Simulation summary

| Formula | Space group | Functional | Result |
|---|---|---|---|
| Ag₂CaLa | Immm, #71 | PET-OMAD-S (machine-learned potential) | cell volume 206.6 Å³; number of formula units Z 2; volume per atom 25.83 Å³ |
| Co₄HoSi₄Tb₂ | Immm, #71 | DFT (PBE) | cell volume 347.6 Å³; number of formula units Z 2 |
| Au₄NiZn₃ | P4/mmm, #123 | DFT (r2SCAN) | cell volume (8 atoms) 121.1 Å³ |
| GeMgY | P6₃/mmc, #194 | DFT (r2SCAN) | cell volume (6 atoms) 129.3 Å³ |